RhF3 (R-3c) by r2SCAN → cell volume (hexagonal axes) 281.8 Å³, number of atoms in the cell 24
NaHS (Imm2) by r2SCAN → unit cell volume (6 atoms) 105.0 Å³
CaZn2Si2 (I4/mmm) by PET-MAD-S 1.6 (machine-learned potential) → unit cell volume (10 atoms) 178.0 Å³
tetragonal Ga₂Ru (P4/mmm) by HISS → volume of the conventional unit cell 49.25 Å³, number of formula units Z 1
trigonal Ga₂Rh₃Fe (P3̄m1) by r2SCAN → cell volume V 80.64 Å³, number of formula units Z 1
CsCu3S2 (C2/m) by HSE06 → unit-cell volume 485.1 Å³, number of atoms in the cell 24, volume per atom 20.21 Å³
Ta3MoB2 (Amm2) by r2SCAN → unit cell volume (36 atoms) 470.2 Å³, volume per atom 13.06 Å³
K2SiTeO6 (R3) by r2SCAN+rVV10 → cell volume V (hexagonal axes) 400.2 Å³, number of formula units Z 3
TlGaAl3As5 (Imm2) by PBEsol → volume of the unit cell (Z = 2) 482.1 Å³
cubic Al₂NiTi (Fm3̄m) by r2SCAN (remark: doubtful) → unit cell volume 223.0 Å³, number of atoms in the cell 16, volume per atom 13.94 Å³
rhombohedral Ni₁₂CoFe₂Mn (R3̄m) by PET-OMat-S (machine-learned potential) → conventional cell volume (hexagonal axes) 529.8 Å³, number of formula units Z 3
trigonal Ta₄Ti₂CN₅ (P3m1) by PET-OMat-S (machine-learned potential) → unit-cell volume 128.6 Å³, number of formula units Z 1, volume per atom 10.71 Å³
B3P2As (Cm) by LDA → unit cell volume 286.1 Å³, number of formula units Z 4
cubic zirconia (Fm3̄m) by r2SCAN → volume of the unit cell (Z = 4) 131.8 Å³, volume per atom 10.99 Å³
L12 Pt₃Ti (Pm3̄m) by PBEsol → volume of the conventional unit cell (Z = 1) 59.10 Å³, volume per atom 14.78 Å³
tetragonal Pd₂KSiTe₄ (I4̄2m) by r2SCAN → unit cell volume (16 atoms) 455.8 Å³, volume per atom 28.49 Å³
trigonal Y₂LaS₃ (P3̄m1) by r2SCAN → unit cell volume (Z = 1) 135.1 Å³, volume per atom 22.51 Å³
orthorhombic Pd₂FeSe₂ (Ibam) by PBEsol → cell volume V (Z = 4) 305.9 Å³, volume per atom 15.29 Å³
Mo3B4 (Immm) by r2SCAN-L → volume of the unit cell (14 atoms) 135.5 Å³
cubic manganese sulfide (MnS) (Fm3̄m) by PBEsol (remark: not the ground state) → conventional cell volume 121.3 Å³, number of formula units Z 4
omega-phase titanium by EAM (force field) → unit cell volume (3 atoms) 54.32 Å³, volume per atom 18.11 Å³
NaNdSe2 (R-3m) by PBEsol → unit cell volume (hexagonal axes, 12 atoms) 315.5 Å³, volume per atom 26.29 Å³
rhombohedral NiLi (R3̄m) by vdW-DF-C09 → cell volume (hexagonal axes, Z = 9) 221.6 Å³
cubic Cu₃Ba₄Ge₂₀ (Pm3̄n) by vdW-DF2 → conventional cell volume (54 atoms) 1407 Å³
delafossite ScAgO2 (R-3m) by MACE-MPA-0 (machine-learned potential) → unit cell volume (hexagonal axes) 171.8 Å³, number of atoms in the cell 12
FeZn2Ga (I4/mmm) by r2SCAN → unit-cell volume (Z = 2) 106.1 Å³
orthorhombic Al₄PAs₃ (Amm2) by MACE-MPA-0 (machine-learned potential) → volume of the conventional unit cell 362.5 Å³, number of formula units Z 2
rhombohedral ZnCo₂RuSc₄ (R3̄m) by HSEsol → conventional cell volume (hexagonal axes) 375.1 Å³, number of atoms in the cell 24
monoclinic SiMo₄Ge₇ (Pm) by PBEsol → volume of the conventional unit cell 183.6 Å³, number of formula units Z 1
PtCo3B2 (Fmm2) by PBEsol → volume of the unit cell (Z = 4) 224.1 Å³
hexagonal SnZnO₂ (P6̄m2) by rev-vdW-DF2 → unit cell volume 139.7 Å³, number of atoms in the cell 8
rhombohedral Ag₃Cs₃As₂ (R3̄m) by r2SCAN → unit cell volume (hexagonal axes) 802.7 Å³, number of atoms in the cell 24